We ran DFT-PBEsol on Ti3Cu2NiGaAl2 in Amm2 and found that its lowest ω_opt(Γ) (< 0 if imaginary) is 127.5 1/cm.
We ran DFT-PBEsol on Na2CdGeTe2Se2 in C2 and found that its lowest ω_opt(Γ) (< 0 if imaginary) is 48.56 1/cm.
We ran DFT (LDA) on Si5GeSn4 in I-4m2 and found that its lowest ω_opt(Γ) (< 0 if imaginary) is 59.06 1/cm.
When In4AsPSb2 in I-4 (+2% uniaxial strain along [001]) is calculated with DFT-PBEsol, the lowest ω_opt(Γ) (< 0 if imaginary) is 43.93 1/cm.
When IrPdGe in P-62m is calculated with SevenNet-l3i5 (machine-learned potential), the lowest ω_opt(Γ) (< 0 if imaginary) is 59.29 1/cm.
When BaRh2Cu3 in P6/mmm is calculated with SevenNet-0 (machine-learned potential), the lowest ω_opt(Γ) (< 0 if imaginary) is 75.10 1/cm.
We ran DFT-r2SCAN on orthorhombic indium orthovanadate and found that its lowest ω_opt(Γ) (< 0 if imaginary) is 107.7 1/cm, its mean κ_lat (T = 300 K) is 11.82 W/m·K and its directionally averaged lattice thermal conductivity at 300 K without isotope scattering is 11.84 W/m·K.
We ran MACE-MPA-0 (machine-learned potential) on Hg2SeTe in P3m1 and found that its lowest ω_opt(Γ) (< 0 if imaginary) is 20.73 1/cm.